First-principles data

| formula | space group | case | functional | remark | result |
|---|---|---|---|---|---|
| monoclinic Ga2O3 | - | beryllium–lithium complex (Be(Ga)–Li(Ga)) | HSE06 | the host may rearrange around Be_Ga–Li_Ga(+2); another spin is within 0.1 eV | total magnetic moment in charge state +2 3 μB |
| α-Al2O3 | R-3c, #167 | calcium–vacancy complex (Ca(Al)–V(Al)) | HSE06 | Ca_Al–v_Al(+1) can rearrange into a lower defect; a lower state of Ca_Al–v_Al(+1) may be missing; Ca_Al–v_Al can rearrange into a lower defect | total magnetic moment in charge state +1 3 μB |
| wurtzite AlN | P63mc, #186 | carbon–hydrogen complex (C(N)–H(i)) | HSE06 | C_N–H_i(+4) may not be converged | total magnetic moment in charge state +4 0 μB |
| 4H-SiC | P63mc | Ge on Si's site next to interstitial F | HSE06 | - | total magnetic moment in charge state +1 0 μB; total magnetic moment in charge state -1 0 μB |
| HfSiO4 | I41/amd, #141 | fluorine–vacancy complex (F(O)–V(Hf)) | HSE06 | the host may rearrange around F_O–v_Hf(+2); a lower state of F_O–v_Hf(+2) may be missing | total magnetic moment in charge state +2 1 μB |
| α-quartz SiO2 | P3221, #154 | magnesium–hydrogen complex (Mg(Si)–H(i)) | HSE06 | Mg_Si–H_i(-3) is lower with its parts further apart; the host may rearrange around Mg_Si–H_i(-3); Mg_Si–H_i(-3) may not be converged | total magnetic moment in charge state -3 0 μB |
| zinc-blende GaAs | F-43m | Si on Ga's site next to Sn on Ga's site | HSE06 | - | total magnetic moment in charge state +2 0 μB |
| diamond-cubic Ge | - | arsenic–antimony complex (As(Ge)–Sb(Ge)) | HSE06 | - | total magnetic moment in charge state +2 0 μB; total magnetic moment in charge state 0 0 μB |